Computed values

| formula | symmetry | system | theory | remark | result |
|---|---|---|---|---|---|
| orthorhombic Ba3B2N4 (barium nitridoborate) | P212121, no. 19 | electron carriers | r2SCAN + spin-orbit coupling | - | thermopower S with 1e+18 carriers/cm³ at 900 K -659 μV/K; thermopower S with 1e+19 carriers/cm³ at 900 K -460 μV/K; thermopower S with 1e+20 carriers/cm³ at 900 K -264 μV/K; thermopower S with 1e+21 carriers/cm³ at 900 K -92 μV/K |
| hexagonal Sr3PtGa3Ge2 | P-62m, no. 189 | - | DFT-r2SCAN | - | real dielectric function ε1(633 nm) -2.0; dielectric loss factor ε″ at 633 nm wavelength 26 |
| trigonal SnPAsO6 | P312, no. 149 | - | DFT-HSE06 | - | lowest optical phonon frequency at Γ (imaginary shown as negative) -41.91 cm⁻¹ |
| monoclinic FeH3C4PO4 | Cc, no. 9 | - | r2SCAN+rVV10 | - | ΔE_hull 545 meV/atom; crystal binding energy relative to isolated atoms 4.97 eV/atom; crystallographic density Dx 1.97 g/cc |
| rhombohedral Mg3Ni3PdO8 | R-3m, no. 166 | - | r2SCAN+U | - | electron effective mass in the ab plane 0.96 m₀; electron effective mass along the c axis 0.91 m₀ |
| Rb2NiPd2O6 | C2/m | - | r2SCAN+U | - | electron effective mass along a direction 15° from [10−1] 1.2 m₀; me* along b 1.9 m₀; electron effective mass along a direction 3° from [101] 6.2 m₀ |
| tetragonal Ba2CuUO6 | I4/m, no. 87 | - | DFT-r2SCAN | - | crystallographic density Dx 7.51 g/cc |
| monoclinic ZrO2 (zirconium oxide) | P21/c, no. 14 | Mo interstitial migration, monoclinic, q = +2, unpaired electrons: 2 | DFT-HSE06 | In HSE06 the form with 0 unpaired electrons is 0.13 eV lower, and its own barrier is 3.35 eV | Em along [1 0 1] 2.49 eV |
| orthorhombic La2Ni4Cu5 | Fmmm, no. 69 | - | DFT-r2SCAN | - | width of the hyperbolic region 0.00 eV; average interband ε₂ between 800 and 2500 nm 47 |
| orthorhombic Sc2InN | Cmcm, no. 63 | neutral N vacancy, 32-site supercell, all Δμ = 0 relative to the elemental phases | MS-PBEl | doubtful: it includes the strain energy of another functional's geometry | ΔEf 4.02 eV |
| CdMnH2Cl8 | C2/m | - | r2SCAN+U+rVV10 | - | magnetic polarization J 0.13 T |
| orthorhombic CsAgBr2(001) | Cmcm, no. 63 | top layer CsAgBr2, then CsAgBr2 | r2SCAN+rVV10 | - | outward shift δz of outer Cs atoms with respect to mid-slab -0.14 Å; outward shift δz of outer Ag atoms with respect to mid-slab -0.11 Å |
| orthorhombic Nb12CuAl3 | Pmmm, no. 47 | - | DFT-r2SCAN | - | formation enthalpy -0.15 eV/atom |
| tetragonal Hf2Ni2AlSb | I-42d, no. 122 | - | DFT-r2SCAN | without LO-TO splitting | highest-frequency Γ mode without LO–TO splitting 329 cm⁻¹ |
| cubic La4P3 | I-43d, no. 220 | - | r2SCAN+rVV10 | - | imaginary part of the interband dielectric function at 3 eV 8.3; imaginary part of the interband dielectric function at 5 eV 9.4 |
| cubic BaPdSi | P213, no. 198 | - | r2SCAN + spin-orbit coupling | The undoped crystal's own electrons and holes change the coefficient by 10 μV/K or more up to 10²¹ per cm³ at 300 K, up to 10²¹ at 600 K and up to 10²¹ at 900 K, and the second set's often at heavier doping and lower temperature too. Those values hang on the overlap, and on giving electrons and holes the same relaxation time. HSE06 gives these bands no gap | σ/τ at zero doping and T = 300 K 100 ×10¹⁸ per Ω m s; σ/τ at zero doping and T = 600 K 100 ×10¹⁸ per Ω m s; σ/τ at zero doping and T = 900 K 100 ×10¹⁸ per Ω m s |
| orthorhombic Nb12NiIn3 | Pmmm, no. 47 | - | DFT-r2SCAN | - | DOS at the Fermi level 1.10 per eV per atom |
| orthorhombic Ba4In6O13 | Iba2, no. 45 | - | r2SCAN + spin-orbit coupling | The undoped crystal's own electrons and holes change the coefficient by 10 μV/K or more up to 10¹⁸ per cm³ at 900 K, and the second set's often at heavier doping and lower temperature too. Those values hang on the gap, and on giving electrons and holes the same relaxation time. r2SCAN usually makes a gap too narrow. HSE06 gives these bands a gap of 1.65 eV | σ/τ at zero doping and T = 600 K 0.00083 ×10¹⁸ per Ω m s; σ/τ at zero doping and T = 900 K 0.023 ×10¹⁸ per Ω m s |
| monoclinic HgC2NH8Br3 | P21/m, no. 11 | - | r2SCAN+rVV10 | - | electric field gradient Vzz at N 1.12 ×10²¹ V/m²; asymmetry parameter η of the N EFG tensor 0.19; modulus of the nitrogen nuclear quadrupole coupling e²Qq/h 0.552 MHz; highest nuclear quadrupole resonance frequency of nitrogen 0.440 MHz |
| interface of GaP0.375Sb0.625 with InAs0.25P0.75, strained to InP (110) | - | - | HSE06 + spin-orbit coupling | - | conduction band discontinuity ΔEc (positive if higher in InAs0.25P0.75) -0.474 eV; valence band discontinuity ΔEv (positive if higher in GaP0.375Sb0.625) 0.648 eV; calculated band gap Eg of GaP0.375Sb0.625 0.940 eV; calculated band gap Eg of InAs0.25P0.75 1.114 eV |
| orthorhombic Rb2Te3 | Pnma, no. 62 | H interstitial | r2SCAN+rVV10 with HSE06 band edges | - | ε(+1/0) − Ev 0.56 eV; Ec − ε(+1/0) 0.82 eV; ε(0/-1) − Ev 0.56 eV; Ec − ε(0/-1) 0.82 eV |
| trigonal CsCaInBr6 | P312, no. 149 | - | r2SCAN+rVV10 | - | calculated smallest direct gap 3.44 eV |
| amorphous Al24.3Ti7.1Hf6O62.6 | - | - | r2SCAN+rVV10 | a learned potential made the glass; this method failed its lab check; its conductivities tend to be low | Allen-Feldman thermal conductivity at room temperature 1.15 W/m·K; thermal diffusivity a (T = 300 K) 0.448 mm²/s |
| LiSeF5 | Cc | - | DFT-r2SCAN | - | formation enthalpy -2.18 eV/atom |
| KNaPb2Cl6 | R3 | - | r2SCAN shifted to the HSE06 gap + spin-orbit coupling | - | RI (long-wavelength limit) 1.90; electronic dielectric constant 3.60; refractive index at a wavelength of 589 nm 1.98; optical birefringence (λ → ∞) 0.017; double refraction for 589 nm light 0.019; Abbe number (νd) 14 |
| cubic VRuIr6 | Fm-3m, no. 225 | - | DFT-r2SCAN | - | formation enthalpy -0.28 eV/atom |
| trigonal BaCaAu2Ag2 | P-3m1, no. 164 | - | r2SCAN+SOC | - | formation enthalpy -0.57 eV/atom |
| orthorhombic ZrAg3 | Pmmn, no. 59 | - | DFT-r2SCAN | - | perceptual lightness L* 78; CIE a* 0.00; b* value 8; C* 8 |
| RuSe2 | Pa-3 | Ru vacancy | DFT-HSE06 | further charges may be stable | ε(+3/+2) − Ev 0.21 eV; Ec − ε(+3/+2) 1.05 eV; ε(+2/+1) − Ev 0.42 eV; Ec − ε(+2/+1) 0.84 eV; ε(+1/0) − Ev 0.66 eV; Ec − ε(+1/0) 0.60 eV |
| pyrite-type osmium(IV) sulfide | - | electron carriers | HSE06 + spin-orbit coupling | - | thermopower S with 1e+18 carriers/cm³ at room temperature -322 μV/K; thermopower S with 1e+19 carriers/cm³ at room temperature -142 μV/K; thermopower S with 1e+20 carriers/cm³ at room temperature -39 μV/K |
| tetragonal Rb2CdF2I2 | I4/mmm, no. 139 | biaxially strained by -0.5% in the (001) plane | rev-vdW-DF2 | - | volume 28.7 Å3/atom |
| monoclinic Zr3Ir6FeCo2 | C2/m, no. 12 | - | LDA (VWN) | not the ground state | magnetization M 0.17 μB/atom |